First-principles data

Crystal; Theory; Remark; Result
a-Al2O3–largely disordered HfNi interface, interfacial oxygen 2 nm⁻²; DFT (r2SCAN); a learned potential made the glass; "electrode work function (WF) after interface cleavage 4.039 eV; ideal work of separation with unrelaxed surfaces 4.007 J m-2"
a-Al2O3–largely disordered AlZn interface, interfacial oxygen 2 nm⁻²; DFT (r2SCAN); a learned potential made the glass; "electrode work function (WF) after interface cleavage 4.545 eV; ideal work of separation with unrelaxed surfaces 2.332 J m-2"
a-Al2O3–crystalline Ta3WC4 interface; DFT (r2SCAN); a learned potential made the glass; "electrode work function (WF) after interface cleavage 3.762 eV; ideal work of separation with unrelaxed surfaces 1.242 J m-2"
Sr3Pt on amorphous Al2O3; DFT (r2SCAN); a learned potential made the glass; electrode work function (WF) after interface cleavage 2.555 eV
HfV on amorphous HfO2; DFT (r2SCAN); a learned potential made the glass; "electrode work function (WF) after interface cleavage 3.63 eV; ideal work of separation with unrelaxed surfaces 3.83 J m-2"
a-HfO2–crystalline Mo3TiN4 interface, interfacial oxygen 2 nm⁻²; DFT (r2SCAN); a learned potential made the glass; "electrode work function (WF) after interface cleavage 4.837 eV; ideal work of separation with unrelaxed surfaces 3.654 J m-2"
a-Al2O3–Pd3Co interface; DFT (r2SCAN); a learned potential made the glass; "electrode work function (WF) after interface cleavage 4.816 eV; ideal work of separation with unrelaxed surfaces 1.125 J m-2"
crystalline Os3Ti on amorphous HfO2 with 4.5 O/nm² between them; DFT (r2SCAN); a learned potential made the glass; "electrode work function (WF) after interface cleavage 4.949 eV; ideal work of separation with unrelaxed surfaces 3.015 J m-2"
a-HfO2–IrRh interface; DFT (r2SCAN); a learned potential made the glass; "electrode work function (WF) after interface cleavage 4.789 eV; ideal work of separation with unrelaxed surfaces 1.745 J m-2"
largely disordered Zr3Ir on amorphous Al2O3 with 4.5 O/nm² between them; DFT (r2SCAN); a learned potential made the glass; electrode work function (WF) after interface cleavage 3.681 eV
a-HfO2–Zr3Ca interface; DFT (r2SCAN); a learned potential made the glass; "electrode work function (WF) after interface cleavage 2.890 eV; ideal work of separation with unrelaxed surfaces 3.345 J m-2"
a-Al2O3–crystalline NbAlN2 interface, interfacial oxygen 4.5 nm⁻²; DFT (r2SCAN); a learned potential made the glass; electrode work function (WF) after interface cleavage 5.736 eV
PdPt on amorphous ZrO2; DFT (r2SCAN); a learned potential made the glass; "electrode work function (WF) after interface cleavage 4.97 eV; ideal work of separation with unrelaxed surfaces 1.31 J m-2"
a-Al2O3–largely disordered Tc3Ba interface, interfacial oxygen 7 nm⁻²; DFT (r2SCAN); a learned potential made the glass; electrode work function (WF) after interface cleavage 2.452 eV
a-ZrO2–CuRe interface; DFT (r2SCAN); a learned potential made the glass; "electrode work function (WF) after interface cleavage 4.145 eV; ideal work of separation with unrelaxed surfaces 1.555 J m-2"